tetragonal BaPd2P4 in I4/mmm, No. 139 by HSE06 with spin–orbit coupling -> intrinsic carrier conc. (T = 300 K) 7e+20 cm⁻³, intrinsic carrier conc. (T = 600 K) 7.3e+20 cm⁻³, intrinsic carrier conc. (T = 900 K) 8.1e+20 cm⁻³
MgHg2Cd2Te5 in I-4m2 by r²SCAN with spin–orbit coupling (remark: The undoped crystal's own electrons and holes change the coefficient by 10 μV/K or more up to 10¹⁸ per cm³ at 600 K and up to 10¹⁹ at 900 K, and the second set's often at heavier doping and lower temperature too. Those values, of which some even have their sign reversed, hang on the gap, and on giving electrons and holes the same relaxation time. r2SCAN usually makes a gap too narrow. HSE06 gives these bands a gap of 0.77 eV) -> intrinsic carrier conc. (T = 300 K) 3.2e+14 cm⁻³, intrinsic carrier conc. (T = 600 K) 1e+17 cm⁻³, intrinsic carrier conc. (T = 900 K) 9.3e+17 cm⁻³
triclinic CdSnGeAsP in P1, No. 1 by r²SCAN with spin–orbit coupling (remark: The undoped crystal's own electrons and holes change the coefficient by 10 μV/K or more up to 10²⁰ per cm³ at 300 K, up to 10²⁰ at 600 K and up to 10²⁰ at 900 K, and the second set's often at heavier doping and lower temperature too. Those values, of which some even have their sign reversed, hang on the overlap, and on giving electrons and holes the same relaxation time. r2SCAN can close a real gap. HSE06 gives these bands a gap of 0.04 eV) -> intrinsic carrier conc. (T = 300 K) 4.5e+19 cm⁻³, intrinsic carrier conc. (T = 600 K) 6.8e+19 cm⁻³, intrinsic carrier conc. (T = 900 K) 1e+20 cm⁻³
In3AlAs4 in P-43m by HSE06 with spin–orbit coupling -> intrinsic carrier conc. (T = 600 K) 1.1e+15 cm⁻³, intrinsic carrier conc. (T = 900 K) 4.5e+16 cm⁻³